First-principles data

At the r2SCAN level, NiScY2 (Imm2) shows a net magnetization of 0.0 μ_B/atom.